First-principles data

S4 Se4 Sn3 Ti1 (Pm), Al on the Sn site (Al_Sn) (site 3 of 3), 1 of 6 replaced by LDA (remark: doubtful: it includes the strain energy of another functional's geometry) => substitution energy -0.99 eV
Ca2 Ge3 Mg1 Pt4 (C222), Ni on the Pt site (Ni_Pt) (site 2 of 3), 1 of 12 replaced by PET-OMat-S (machine-learned potential) (remark: doubtful) => substitution energy 0.51 eV
Ca4 Ir1 O6 (R-3c), Al on the Ir site (Al_Ir), 1 of 4 replaced by r2SCAN => substitution energy -5.58 eV
Al3 As1 Sb2 (Pm), Zn on the Al site (Zn_Al) (site 4 of 6), 1 of 12 replaced by PBEsol => substitution energy 0.68 eV
β-aluminium titanate, Ni on the Al site (Ni_Al), 1 of 12 replaced by BEEF-vdW (remark: doubtful: it includes the strain energy of another functional's geometry) => substitution energy 6.51 eV
Ag2 F6 Ir1 (P-31m), Co on the Ag site (Co_Ag), 1 of 6 replaced by N12 (remark: doubtful: it includes the strain energy of another functional's geometry) => substitution energy 0.05 eV
Mg2InPN4 (Pmn21), Hg substituting for In, 1 in 8 by TM (remark: doubtful: it includes the strain energy of another functional's geometry) => substitution energy 3.05 eV
ordered Cd0.75Zn0.25S (R3m), Hg on the Zn site (Hg_Zn), 1 of 4 replaced by PET-MAD-S 1.6 (machine-learned potential) => substitution energy 1.34 eV
Hf1 Se1 Te1 (P3m1), Bi on the Se site (Bi_Se) (site 1 of 4), 1 of 16 replaced by rev-vdW-DF2 (remark: doubtful: it includes the strain energy of another functional's geometry) => substitution energy 2.70 eV
Al2 Hf1 Mg1 (P4/mmm), Cu on the Mg site (Cu_Mg), 1 of 8 replaced by PET-OMat-S (machine-learned potential) => substitution energy -0.30 eV
Ge1 S1 Sb4 Te6 (P-3m1), Bi on the Sb site (Bi_Sb) (next to 6 Te), 1 of 12 replaced by r2SCAN+rVV10+SOC (remark: doubtful: it includes the strain energy of another functional's geometry) => substitution energy -0.13 eV
ordered Hg0.4Zn0.6S (Cm), Au on the Zn site (Au_Zn) (site 3 of 3), 1 of 9 replaced by vdW-DF-C09 (remark: doubtful: it includes the strain energy of another functional's geometry) => substitution energy 2.74 eV
Au2 Pt7 Sr3 (C2/m), In on the Au site (In_Au), 1 of 6 replaced by vdW-DF-cx (remark: doubtful: it includes the strain energy of another functional's geometry) => substitution energy -0.20 eV
MoIr2 (Pnma), Ag substituting for Ir (site 2 of 2), 1 in 16 by r2SCAN => substitution energy 2.31 eV
In2 Ti1 Zn1 (P4/mmm), Au on the Zn site (Au_Zn), 1 of 8 replaced by HSE06 => substitution energy -0.55 eV
As1 Be1 Na1 (P63/mmc), Pb on the Na site (Pb_Na), 1 of 8 replaced by HSE06 (remark: doubtful) => substitution energy 2.11 eV
Al4 As5 Ga3 P2 (I-4m2), Zn on the Al site (Zn_Al) (next to 2 As and 2 P), 1 of 8 replaced by PBEsol => substitution energy 1.20 eV
In3 S1 Se2 (C2/m), P on the S site (P_S), 1 of 6 replaced by rVV10 (remark: doubtful: the cells may differ in a second way, such as a distortion that only some of them made, so their differences needn't come from the stated change) => substitution energy 1.96 eV
Ag2 Co1 Sc6 (Amm2), Zr on the Sc site (Zr_Sc) (site 2 of 4), 1 of 18 replaced by r2SCAN+rVV10 => substitution energy -0.07 eV
Ba2 Bi2 O2 Se3 (C2/m), Mg on the Bi site (Mg_Bi), 1 of 6 replaced by r2SCAN => substitution energy -0.70 eV
ilmenite-type zinc metasilicate (R-3), Bi on the Zn site (Bi_Zn), 1 of 8 replaced by HSE06 (remark: doubtful: it includes the strain energy of another functional's geometry) => substitution energy 5.90 eV
Ag5 Al6 (C2/m), Cd on the Al site (Cd_Al) (next to 2 Ag and 10 Al), 1 of 18 replaced by LDA (remark: doubtful: it includes the strain energy of another functional's geometry) => substitution energy 0.52 eV
SiGe (P4122), P substituting for Si, 1 in 32 by LDA (remark: doubtful: it includes the strain energy of another functional's geometry) => substitution energy 0.21 eV
fcc cobalt metal, Sc substitutional (Sc_Co), 1 of 27 replaced by SevenNet-l3i5 (machine-learned potential) => substitution energy -0.38 eV
Ba3 O9 Pt2 Sr1 (P-3m1), Cs on the Ba site (Cs_Ba) (9-fold site), 1 of 6 replaced by PBEsol => substitution energy 3.93 eV
Ge7 Ti10 (P-31m), vanadium on the Ti site (site 2 of 3), 1 of 20 replaced by r2SCAN => substitution energy 0.44 eV
wolframite-type nickel(II) molybdate, Hf on the Ni site (Hf_Ni), 1 of 4 replaced by HSE06 (remark: not the ground state; doubtful: it includes the strain energy of another functional's geometry) => substitution energy -5.04 eV
S2 Se4 Sn2 Ti1 (P-3m1), Zr on the Ti site (Zr_Ti), 1 of 4 replaced by LDA (remark: doubtful: it includes the strain energy of another functional's geometry) => substitution energy -0.83 eV
A15 triniobium germanide, Ni on the Ge site (Ni_Ge), 1 of 8 replaced by mBEEF (remark: doubtful: it includes the strain energy of another functional's geometry) => substitution energy 1.36 eV
Sb2 Sn1 Te4 (R-3m), Li on the Sn site (Li_Sn), 1 of 4 replaced by MACE-MPA-0 (machine-learned potential) (remark: doubtful: it includes the strain energy of another functional's geometry) => substitution energy -0.92 eV
pyrochlore-type indium pyrosilicate, Zn on the In site (Zn_In), 1 of 8 replaced by HSE06 (remark: doubtful: it includes the strain energy of another functional's geometry) => substitution energy 2.23 eV
ordered CdSn0.5Si0.5As2 (I-4), Ta on the Sn site (Ta_Sn), 1 of 4 replaced by SevenNet-l3i5 (machine-learned potential) => substitution energy 0.68 eV